DFT results

Crystal, Symmetry, Method, Result
SrGaAs, "Pnma, no. 62", r2SCAN+rVV10, average partial charge on strontium by Bader partitioning 1.41 e; average partial charge on gallium by Bader partitioning 0.05 e; average partial charge on arsenic by Bader partitioning -1.46 e
Sc(SeO3)(OH), P-1, r2SCAN, average partial charge on scandium by Bader partitioning 2.18 e; average partial charge on hydrogen by Bader partitioning 0.62 e; average partial charge on selenium by Bader partitioning 2.09 e; average partial charge on oxygen by Bader partitioning -1.22 e
C₁₀H₈AuCl₂N₃O₃, "C2/c, no. 15", r2SCAN+rVV10, average partial charge on gold by Bader partitioning 1.00 e; average partial charge on carbon by Bader partitioning 0.20 e; average partial charge on oxygen by Bader partitioning -0.58 e; average partial charge on nitrogen by Bader partitioning -0.54 e; average partial charge on hydrogen by Bader partitioning 0.15 e; average partial charge on chlorine by Bader partitioning -0.41 e
Ba₅In₂Al₂IrO₁₃Cl, "P6₃/mmc, no. 194", r2SCAN, average partial charge on barium by Bader partitioning 1.61 e; average partial charge on indium by Bader partitioning 1.94 e; average partial charge on aluminum by Bader partitioning 2.56 e; average partial charge on iridium by Bader partitioning 1.91 e; average partial charge on oxygen by Bader partitioning -1.40 e; average partial charge on chlorine by Bader partitioning -0.81 e